DFT results

At the DFT (r2SCAN) level, Al2 W1 Zn1 (space group I-4m2, tetragonal) (under an applied pressure of 10 GPa) shows a lowest q = 0 optical phonon frequency ν_opt (minus sign if imaginary) of 151.7 cm⁻¹.
At the hybrid DFT (HSE06) level, Ca1 O6 Pb2 Pt1 (space group Cmmm, orthorhombic) (uniaxial strain ∥ [100]: +1.5%) shows a lowest q = 0 optical phonon frequency ν_opt (minus sign if imaginary) of 71.12 cm⁻¹.
At the PET-OMat-S (machine-learned potential) level, Cl6 In1 Pb1 Sc1 (space group P312, trigonal) (lattice parameters set to ScInPbBr6 values) shows a lowest q = 0 optical phonon frequency ν_opt (minus sign if imaginary) of -30.29 cm⁻¹.
At the SevenNet-l3i5 (machine-learned potential) level, C1 Mo1 N3 Ti3 (space group Pmm2, orthorhombic) shows a lowest q = 0 optical phonon frequency ν_opt (minus sign if imaginary) of 56.51 cm⁻¹.
According to PET-MAD-S 1.6 (machine-learned potential), Pt5Pd (space group Cmmm) (+3% shear strain between [001] and [100]) has a lowest q = 0 optical phonon frequency ν_opt (minus sign if imaginary) of 92.28 cm⁻¹.
According to DFT-PBEsol, Co4 Ge4 Zr3 (space group Immm, orthorhombic) has a lowest q = 0 optical phonon frequency ν_opt (minus sign if imaginary) of 94.52 cm⁻¹.
At the optB88-vdW level, Bi1 I2 O2 Y1 (space group P4mm, tetragonal) shows a lowest q = 0 optical phonon frequency ν_opt (minus sign if imaginary) of 49.14 cm⁻¹.
According to DFT-PBEsol, Sn1 Ta3 (space group Cmcm, orthorhombic) has a lowest q = 0 optical phonon frequency ν_opt (minus sign if imaginary) of -102.8 cm⁻¹.
According to PET-MAD-S 1.6 (machine-learned potential), V2AlC MAX phase (space group P63/mmc) (-3% uniaxial strain along [11-20]) has a lowest q = 0 optical phonon frequency ν_opt (minus sign if imaginary) of 105.6 cm⁻¹.
According to DFT (r2SCAN), Al3 Ga1 V4 Zr4 (space group Amm2, orthorhombic) has a lowest q = 0 optical phonon frequency ν_opt (minus sign if imaginary) of 53.96 cm⁻¹.
At the DFT-PBEsol level, Al1 In1 Mg1 Te4 (space group I-4, tetragonal) shows a lowest q = 0 optical phonon frequency ν_opt (minus sign if imaginary) of 51.64 cm⁻¹, an average high-frequency dielectric constant of 8.567, a n∞ (orientational average) of 2.927 and a birefringence Δn (ne − no) of -0.015.
At the hybrid DFT (HSE06) level, Na3VS2Se2 (space group Fmm2) shows a lowest q = 0 optical phonon frequency ν_opt (minus sign if imaginary) of 67.23 cm⁻¹.
According to DFT-PBEsol, Co2 Mn1 Pd1 (space group P4mm, tetragonal) (under an applied pressure of 9 GPa) has a lowest q = 0 optical phonon frequency ν_opt (minus sign if imaginary) of 133.1 cm⁻¹.
At the hybrid DFT (HSE06) level, Al1 Ga5 P4 Sb2 (space group Pmm2, orthorhombic) (-1.5% equibiaxial strain in (001)) shows a lowest q = 0 optical phonon frequency ν_opt (minus sign if imaginary) of 52.40 cm⁻¹.
According to DFT (r2SCAN), CuAgGeS2Te (space group Cm) (-1.5% biaxial strain in the (010) plane) has a lowest q = 0 optical phonon frequency ν_opt (minus sign if imaginary) of 39.84 cm⁻¹.
According to PET-OMat-S (machine-learned potential), Al1 P2 (space group P6/mmm, hexagonal) has a lowest q = 0 optical phonon frequency ν_opt (minus sign if imaginary) of -200.4 cm⁻¹.
At the PET-OMAD-S (machine-learned potential) level, Au2 Mo1 Ta1 (space group Cmmm, orthorhombic) shows a lowest q = 0 optical phonon frequency ν_opt (minus sign if imaginary) of 67.55 cm⁻¹.
According to DFT (r2SCAN), C1 Pb1 Si1 (space group Cm, monoclinic) has a lowest q = 0 optical phonon frequency ν_opt (minus sign if imaginary) of -50.18 cm⁻¹.
According to DFT-PBEsol, Cd3Mg3S4Te2 (space group P3m1) has a lowest q = 0 optical phonon frequency ν_opt (minus sign if imaginary) of 22.17 cm⁻¹ and a κL (⊥ c, 300 K) of 5.438 W/(m·K).
According to DFT-PBEsol, Cu2 Mn1 O1 Se3 Sn1 (space group Cm, monoclinic) has a lowest q = 0 optical phonon frequency ν_opt (minus sign if imaginary) of 45.37 cm⁻¹.
At the PET-OMat-S (machine-learned potential) level, Sc2InAl2N5 (space group C2/m) shows a lowest q = 0 optical phonon frequency ν_opt (minus sign if imaginary) of 139.7 cm⁻¹.
At the DFT (r2SCAN) level, Bi1 Hf2 Na1 O6 (space group Imm2, orthorhombic) (uniaxial strain ∥ [001]: +2%) shows a lowest q = 0 optical phonon frequency ν_opt (minus sign if imaginary) of 28.36 cm⁻¹.
According to DFT (r2SCAN), Au1 Br2 Cl2 K2 (space group Cmmm, orthorhombic) (-1.5% equibiaxial strain in (001)) has a lowest q = 0 optical phonon frequency ν_opt (minus sign if imaginary) of 49.06 cm⁻¹.
According to DFT (r2SCAN), Li2TiF6 (lithium hexafluorotitanate) (space group P-31m, trigonal) (sheared by +2.25% between the [0001] and [1-100] axes) has a lowest q = 0 optical phonon frequency ν_opt (minus sign if imaginary) of 180.0 cm⁻¹, an average high-frequency dielectric constant of 2.461 and a n∞ (orientational average) of 1.569.
At the PET-MAD-S 1.6 (machine-learned potential) level, C1 N3 Ta4 (space group P-6m2, hexagonal) shows a lowest q = 0 optical phonon frequency ν_opt (minus sign if imaginary) of 89.50 cm⁻¹.
At the PET-MAD-S 1.6 (machine-learned potential) level, TlSe-type InGaTe2 (space group I4/mcm) (+2% biaxial strain in the (110) plane, other dimensions held) shows a lowest q = 0 optical phonon frequency ν_opt (minus sign if imaginary) of -31.91 cm⁻¹.
According to DFT-PBEsol, Cd4 Mg1 S2 Se3 (space group R3m, rhombohedral) has a lowest q = 0 optical phonon frequency ν_opt (minus sign if imaginary) of 24.84 cm⁻¹.
According to hybrid DFT (HSE06), Ir4 S1 Sb4 Se3 (space group R3, rhombohedral) has a lowest q = 0 optical phonon frequency ν_opt (minus sign if imaginary) of 106.0 cm⁻¹.
According to DFT-PBEsol, La3 Mg1 Y2 (space group P4/mmm, tetragonal) (uniaxial strain ∥ [110]: +0.75%) has a lowest q = 0 optical phonon frequency ν_opt (minus sign if imaginary) of 50.73 cm⁻¹.
According to rev-vdW-DF2, CaF2-type platinum dialuminide (uniaxial strain ∥ [111]: -1.2%) has a lowest q = 0 optical phonon frequency ν_opt (minus sign if imaginary) of 231.6 cm⁻¹.
At the BEEF-vdW level, S1 Se1 Sn2 (space group I4_1/amd, tetragonal) (lattice parameters set to Pb2SSe values) shows a lowest q = 0 optical phonon frequency ν_opt (minus sign if imaginary) of -106.3 cm⁻¹.
At the PBEsol+D4 level, F1 H1 Li1 (space group C2/m, monoclinic) shows a lowest q = 0 optical phonon frequency ν_opt (minus sign if imaginary) of 176.4 cm⁻¹, an average high-frequency dielectric constant of 1.986 and a n∞ (orientational average) of 1.409.